DFT results

PbCrO(BO3) in Pnma, evaluated at temperature T = 300 K | r2SCAN+U | median heat-carrier MFP 84 nm | v_median of heat-carrying phonons 2.4 km/s | median relaxation time of heat-carrying phonons 40 ps
YAsTe in Pnma, evaluated at temperature T = 600 K | r2SCAN+rVV10 | median heat-carrier MFP 14 nm | v_median of heat-carrying phonons 2.3 km/s | median relaxation time of heat-carrying phonons 5.5 ps
Ba6Te2Se3S in C2/m, evaluated at temperature T = 600 K | r2SCAN+rVV10 | median heat-carrier MFP 17 nm | v_median of heat-carrying phonons 1.7 km/s | median relaxation time of heat-carrying phonons 8.2 ps
AgAuS2 in C2/m, evaluated at temperature T = 300 K | r2SCAN+rVV10 | median heat-carrier MFP 10 nm | v_median of heat-carrying phonons 1.8 km/s | median relaxation time of heat-carrying phonons 5.7 ps
Mg2Sn3O8 in P6_3mc, evaluated at temperature T = 600 K | r2SCAN | median heat-carrier MFP 42 nm | v_median of heat-carrying phonons 3.2 km/s | median relaxation time of heat-carrying phonons 11 ps
M-fergusonite erbium niobate, evaluated at temperature T = 600 K | r2SCAN | median heat-carrier MFP 7.6 nm | v_median of heat-carrying phonons 2.8 km/s | median relaxation time of heat-carrying phonons 2.4 ps
MgO in Fm-3m, at 600 K | r2SCAN | median heat-carrier MFP 16 nm | v_median of heat-carrying phonons 5.8 km/s | median relaxation time of heat-carrying phonons 2.3 ps
Mn2NbO3(PO4) in Cm, evaluated at temperature T = 300 K | r2SCAN+U | median heat-carrier MFP 14 nm | v_median of heat-carrying phonons 3.0 km/s | median relaxation time of heat-carrying phonons 4.2 ps